When AuLu$_{2}$ (space group Pnma, No. 62) is calculated with DFT (r2SCAN), the conventional cell volume is 290.4 Å³, the number of atoms in the cell is 12 and the volume per atom is 24.20 Å³.

We ran r²SCANh on As$_{2}$LiSn$_{2}$ (space group R$\bar{3}$m, No. 166) and found that its conventional cell volume (hexagonal axes) is 357.4 Å³ and its number of atoms in the cell is 15.

We ran r²SCAN+rVV10 on SnTe$_{2}$ (space group Ibam, No. 72) and found that its conventional cell volume is 471.5 Å³ and its number of atoms in the cell is 12.

When PdSSe (space group P2$_{1}$/c, No. 14) is calculated with vdW-DF3-opt2, the conventional cell volume (Z = 4) is 243.8 Å³.